Computed values

Ca3MgO (space group Pm-3m)
functional: r2SCAN
bulk modulus: 44 GPa

Ba8Pt3Pd2 (space group C2/m), (110) surface plane, 15.3 Å slab
functional: HSE06
density of states within about 0.2 eV of the Fermi level: 0.442 states/eV per atom

SrCa3Hf4O12 (space group Pm)
functional: r2SCAN+rVV10
formation energy: -3.70 eV per atom

Sr3Ga2P4 (space group C2/c), iron-on-gallium substitution
functional: r2SCAN with HSE06 band edges
transition level above valence band (+1/0): 0.08 eV
transition level below conduction band (+1/0): 1.69 eV
transition level above valence band (0/-1): 0.93 eV
transition level below conduction band (0/-1): 0.85 eV
transition level above valence band (-1/-2): 1.64 eV
transition level below conduction band (-1/-2): 0.14 eV

Rb3CeF6 (space group Fm-3m)
functional: r2SCAN+U
other spins edge below the valence band top: 4.75 eV
other spins edge above the conduction band bottom: 0.02 eV

CdCl2-type nickel diiodide
functional: PBE0
static dielectric constant: 6.2
experiment: static permittivity 6.2 (along c, infrared reflectivity)

strontium aluminate (space group P21), -0.5% isotropic strain within the (010) plane
functional: r2SCAN
onset of strong absorption (10 per μm): 6.408 eV
reflectance at 589 nm: 6.350 %
refractive index at 589 nm: 1.674
extinction coefficient at 589 nm: 0.000
refractive index at 193 nm: 1.998
extinction coefficient at 193 nm: 0.155
experiment: unstrained SrAl2O4 (P21): refractive index 1.649 (at 589 nm, least principal value)

MgHg3O4 (space group Pmmm)
functional: MACE-MPA-0 (machine-learned potential)
remark: doubtful: it relaxed to a cell whose proportions differ from the given one's by over 8%
bulk modulus: 77 GPa